First-principles data

1. SrRuPdGe2 in I-4m2, tetragonal: r²SCAN incompressibility 87 GPa
2. lithium orthoniobate in I-42m, tetragonal, with the lattice vectors of Li3VO4: PET-OMat-S (machine-learned potential) incompressibility 83 GPa
3. MgPdBe4 in F-43m, cubic: r²SCAN incompressibility 129 GPa
4. Tc3FeAl4 in Pmma, orthorhombic: r²SCAN incompressibility 169 GPa
5. Sr3Ir4Ga2 in C2/m: r²SCAN incompressibility 91 GPa
6. Eu2(CN2)Cl2 in C2/m, monoclinic: r²SCAN incompressibility 48 GPa
7. C9H6EuN3O7 in P-1, triclinic: r²SCAN+rVV10 incompressibility 27 GPa
8. YTaN2 in Pnma, orthorhombic: r²SCAN incompressibility 231 GPa